{"compound": "AgGaTe2", "space_group": "I-42d", "method": "PBEsol", "remark": "doubtful: two programs disagree under PBEsol", "lattice thermal conductivity parallel to c (300 K) [W/mK]": 2.667, "lab value": "thermal conductivity = 1 W/(m K) (chalcopyrite, 300 K)"}
{"compound": "Ir2Si on Ge(111)", "method": "r2SCAN", "γ_int [J/m^2]": 0.88}
{"compound": "yavapaiite-type BaSn(PO4)2", "system": "hole self-trapping", "method": "r2SCAN", "energy gain of the trapped state over the delocalized state [eV]": 0.95, "Et − Ev [eV]": 2.41, "energy cost of the lattice distortion [eV]": 1.46, "migration barrier [eV]": 0.35}
{"compound": "Na2LiInI4", "space_group": "Cmcm, orthorhombic", "method": "r2SCAN+rVV10", "computed minimum vertical gap between the valence and conduction bands [eV]": 3.46, "computed band gap including spin-orbit coupling [eV]": 3.29}
{"compound": "HfCoRhPt", "space_group": "Pmmm", "method": "r2SCAN", "total magnetic moment per atom [μ_B/atom]": 0.4}
{"compound": "La3NiPt2Zn3", "space_group": "P-62m, hexagonal", "method": "r2SCAN", "Fermi-level DOS projected onto La 5d orbitals (per eV per La atom)": 0.99, "Fermi-level DOS projected onto La 4f orbitals (per eV per La atom)": 0.13, "Fermi-level DOS projected onto Ni 3d orbitals (per eV per Ni atom)": 0.59, "Fermi-level DOS projected onto Pt 5d orbitals (per eV per Pt atom)": 0.15, "Fermi-level DOS projected onto Zn 3d orbitals (per eV per Zn atom)": 0.008}
{"compound": "BaPdWO6", "space_group": "P312, trigonal", "system": "temperature: 300 K", "method": "r2SCAN", "50% thermal conductivity accumulation frequency at 100 nm grain size [cm⁻¹]": 58, "90% thermal conductivity accumulation frequency at 100 nm grain size [cm⁻¹]": 221}
{"compound": "Fe4AsP3Te4", "space_group": "P1, triclinic", "method": "MACE-MPA-0 (machine-learned potential)", "volume [Å3/atom]": 17}
{"compound": "Cd5Se4S", "space_group": "Imm2, orthorhombic", "method": "Boltzmann equation in r2SCAN+rVV10", "relative coherence contribution to the lattice thermal conductivity at room temperature (BTE, r2SCAN) [%]": 3.22, "r2SCAN Boltzmann-transport lattice thermal conductivity anisotropy (highest/lowest direction) at room temperature": 1.28, "300 K lattice thermal conductivity (LTC) in the lowest-κ direction from r2SCAN Boltzmann transport calculations [W/mK]": 4.12, "average frequency-normalised phonon linewidth at room temperature (Boltzmann transport, r2SCAN) [%]": 2.36, "isotropically averaged lattice contribution to the thermal conductivity at room temperature (vdW-corrected r2SCAN) [W/mK]": 4.79}
{"compound": "In2Ga5P7", "space_group": "R3m, rhombohedral", "method": "PET-OMAD-S (machine-learned potential)", "min. optical phonon freq. at Γ (imag. as negative) [cm⁻¹]": 34.19, "lattice thermal conductivity at room temperature, averaged over x, y and z [W/mK]": 31.27, "lattice thermal conductivity perpendicular to the c axis at room temperature [W/mK]": 36.47, "lattice thermal conductivity parallel to c (300 K) [W/mK]": 20.86, "mean phonon thermal conductivity κph at room temperature, excluding phonon-isotope scattering [W/mK]": 32.49}
{"compound": "TaNb3C2N2", "space_group": "P-6m2, hexagonal", "method": "PBEsol", "volume [Å3/atom]": 11}
{"compound": "cadmium tetrabromoaluminate", "space_group": "C2/m, monoclinic", "method": "r2SCAN+rVV10 shifted to the HSE06 gap", "index of refraction along b at a wavelength of 589 nm": 1.83, "index of refraction at 44° to the a-axis for a wavelength of 589 nm": 1.87, "refractive index n for 589 nm light polarised at 40° to the c axis": 1.89}
{"compound": "La3NiZn", "space_group": "C2/m, monoclinic", "method": "r2SCAN", "K0 [GPa]": 45}
{"compound": "Mg3Ag4In", "space_group": "R-3m, rhombohedral", "method": "r2SCAN", "spectral width of the hyperbolic regime [eV]": 0.00, "average interband ε₂ between 800 and 2500 nm": 14}
{"compound": "CoRuSi", "space_group": "P4/nmm, tetragonal", "method": "r2SCAN", "formation energy from the elements [eV/atom]": -0.3}
{"compound": "SrPtZnAs2", "space_group": "I-4m2, tetragonal", "method": "PBEsol", "volume [Å3/atom]": 20}
{"compound": "C18H10O3NSF5(10-2)", "space_group": "P2_1, monoclinic", "method": "r2SCAN+rVV10", "specific surface energy [J/m^2]": 0.1}
{"compound": "SrPdF6", "space_group": "R-3, rhombohedral", "method": "PBEsol", "formation energy from the elements [eV/atom]": -2.3}
{"compound": "Ti2CrB2", "space_group": "P4/mbm", "method": "r2SCAN", "shear elastic modulus [GPa]": 180, "modulus of elasticity in tension [GPa]": 420}
{"compound": "Ca8ScIn15O32", "space_group": "R-3m, rhombohedral", "method": "r2SCANh", "formation energy from the elements [eV/atom]": -2.3}
{"compound": "Ra2DyCu2CoO7", "space_group": "Pmmm, orthorhombic", "method": "r2SCAN+U", "mh* along b [mₑ]": 0.39, "hole eff. mass (a direction) [mₑ]": 0.39}
{"compound": "CsNaThCl6", "space_group": "P-31c, trigonal", "method": "r2SCAN+rVV10", "per-atom electron population of the occupied Cs(5p) states": 6.0, "Cs 5p-band center vs. VBM (occupied states) [eV]": -5.36, "per-atom electron population of the occupied Th(6d) states": 2.0, "per-atom electron population of the occupied Th(5f) states": 0.6, "Th 5f-band center vs. VBM (occupied states) [eV]": -0.48, "per-atom electron population of the occupied Cl(3p) states": 5.5}
{"compound": "CsTlCuF6", "space_group": "Imma, orthorhombic", "method": "r2SCAN shifted to the HSE06 gap", "static index of refraction (electronic only)": 1.56, "ε∞": 2.45, "real refractive index (589 nm)": 1.59, "static electronic birefringence": 0.058, "birefringence value (Δn) at λ = 589 nm": 0.057, "Abbe number Vd": 24}
{"compound": "nickel", "space_group": "Fm-3m, cubic", "system": "W_Ni, substituted fraction x = 1/27", "method": "BEEF-vdW", "remark": "doubtful", "mean density of states in a window of roughly ±0.4 eV centred on EF [states/eV per atom]": 1.475, "cell spin magnetic moment [Bohr magnetons]": 11.93}
{"compound": "HfAg2", "space_group": "P4/nmm, tetragonal", "system": "pressure: 2.5 GPa", "method": "rev-vdW-DF2", "volume [Å3/atom]": 18}
{"compound": "Sc2CoAs", "space_group": "Amm2, orthorhombic", "system": "ε_biax = +1.2% in the (010) plane", "method": "r2SCAN", "a-axis length [Å]": 3.931, "b [Å]": 3.549, "c [Å]": 10.04, "volumetric mass density [g/cc]": 5.306, "average nearest-neighbor distance [Å]": 2.618, "shortest center-to-vertex distance in the As coordination polyhedron [Å]": 2.516}
{"compound": "SrClBr", "space_group": "R-3m", "method": "SevenNet-0 (machine-learned potential)", "min. optical phonon freq. at Γ (imag. as negative) [cm⁻¹]": 58.32}
{"compound": "Pd2HfGa", "space_group": "Pmmn, orthorhombic", "method": "r2SCAN", "bulk resistivity times mean free path along the axis where the product is largest [×10⁻¹⁶ Ω m²]": 18.3}
{"compound": "weberite-type Na2NiCrF7", "method": "r2SCAN+U", "mh* along b [mₑ]": 18, "hole eff. mass (a direction) [mₑ]": 30, "c-axis hole effective mass [mₑ]": 32}
{"compound": "Co3Mn3V2O16", "space_group": "P1, triclinic", "method": "r2SCAN+U shifted to the HSE06 gap", "computed absorption onset relative to the band gap [eV]": 0.03, "direct absorption onset at α = 10 μm⁻¹ [eV]": 2.75, "coefficient of direct absorption for 589 nm light [per μm]": 0.00, "ideal solar conversion efficiency of a 0.5 micron thick PV cell without phonon-assisted absorption [%]": 12.4}
{"compound": "YCdInS4", "space_group": "Imma", "method": "r2SCAN", "E_hull [meV/atom]": 31, "cohesion energy [eV/atom]": 4.13, "volumetric mass density [g/cc]": 4.32}
{"compound": "BaPd4In2Sn", "space_group": "R-3m, rhombohedral", "method": "r2SCAN", "perceptual lightness L*": 77, "CIE a*": 4, "b* value": 9, "chroma (C*ab)": 10}